Task: estimate the SevenNet-l3i5+D3(BJ) (machine-learned potential) result for C24H15AsF6O8S8 (P-1).
Answer: formation energy -0.48 eV/atom

Task: estimate the r²SCAN+rVV10 result for NaBi₂ (P4/nmm).
Answer: formation energy -0.10 eV/atom

Task: estimate the HSE06 hybrid DFT result for V₂Mo₃ (R3̄m).
Answer: formation energy -0.15 eV/atom

Q: What does r2SCAN meta-GGA give for Ag₆Ga (R3̄m)?
A: The formation energy is 0.03 eV/atom.

Task: estimate the HSE06 hybrid DFT result for SnSiO₃ (Cmcm) (remark: doubtful: it includes the strain energy of another functional's geometry).
Answer: formation energy -1.91 eV/atom

Task: estimate the r²SCAN+rVV10 result for K₂UAs₂Se₆ (P1̄).
Answer: formation energy -0.90 eV/atom

Q: What does r2SCAN meta-GGA give for RbCuZrS3 (Cmcm) (no spin)?
A: The formation energy is -1.50 eV/atom.

Q: What does r²SCAN+rVV10 give for C18H6Ag2N14 (P21/c)?
A: The formation energy is 0.32 eV/atom.

Task: estimate the r²SCAN+rVV10 result for Y3SnTe2 (C2/c).
Answer: formation energy -1.43 eV/atom

Q: What does HSE06 hybrid DFT give for RbSnP (R3m)?
A: The formation energy is -0.33 eV/atom.

Task: estimate the r²SCAN+rVV10 result for zinc-blende copper iodide.
Answer: formation energy -0.17 eV/atom
When it is measured, the formation enthalpy is -16.4 kcal/mol (298 K).

Task: estimate the r2SCAN meta-GGA result for Y₂PdSi (Amm2).
Answer: formation energy -0.90 eV/atom

Q: What does r2SCAN meta-GGA give for AlIn3PAsSb2 (Cm)?
A: The formation energy is -0.31 eV/atom.

Task: estimate the GAM result for TaVCN (P3̄m1).
Answer: formation energy 0.04 eV/atom

Q: What does DFT-LDA give for In₂Ga₃P₄As (R3m)?
A: The formation energy is -0.28 eV/atom.

Q: What does r2SCAN meta-GGA give for Ti6BTe2 (P-62m)?
A: The formation energy is -0.56 eV/atom.

Task: estimate the AM05 result for Mn₂CuAl₅ (Amm2) (remark: doubtful: it includes the strain energy of another functional's geometry).
Answer: formation energy -0.17 eV/atom

Q: What does r²SCAN+U give for CsInNpBr₆ (P312)?
A: The formation energy is -1.56 eV/atom.

Q: What does r2SCAN meta-GGA give for Fe6ZnGe6 (P6/mmm)?
A: The formation energy is 0.05 eV/atom.

Q: What does r2SCAN meta-GGA give for VFeRu2 (Fm-3m)?
A: The formation energy is -0.22 eV/atom.

Q: What does revTPSS give for TaAu5 (P-62m) (remark: doubtful: it includes the strain energy of another functional's geometry)?
A: The formation energy is -0.03 eV/atom.

Task: estimate the DFT-LDA result for In₈As₇Sb (P4̄m2).
Answer: formation energy -0.18 eV/atom

Task: estimate the r2SCAN meta-GGA result for Sr₉In₃O₂ (P3̄m1).
Answer: formation energy -1.11 eV/atom

Task: estimate the PET-OMat-S+D3(BJ) (machine-learned potential) result for BaSrZrS₂Te₂ (Cmcm).
Answer: formation energy -1.75 eV/atom

Q: What does RPA@r²SCAN give for TaOF₂ (P4/mmm)?
A: The formation energy is -2.78 eV/atom.

Task: estimate the optB88-vdW result for Pd3Sn4 (R-3m) (remark: doubtful: it includes the strain energy of another functional's geometry).
Answer: formation energy -0.34 eV/atom

Q: What does DFT (PBEsol) give for Sc₂B₃C (Imm2)?
A: The formation energy is -0.83 eV/atom.

Q: What does r²SCAN+U+rVV10 give for Mg3Co9Si16O39(CN)F9 (P1)?
A: The formation energy is -2.67 eV/atom.

Q: What does r²SCAN+rVV10 give for Y₆P₂Te₃Se (C2/m)?
A: The formation energy is -1.83 eV/atom.

Task: estimate the r2SCAN meta-GGA result for PuOs₂ (Fd3̄m).
Answer: formation energy -0.15 eV/atom

Q: What does LAK give for cesium orthovanadate (Cs₃VO₄) (Imm2)?
A: The formation energy is -2.41 eV/atom.

Task: estimate the MS2 result for CsBeCl₃ (Cmc2₁) (remark: doubtful: it includes the strain energy of another functional's geometry).
Answer: formation energy -1.84 eV/atom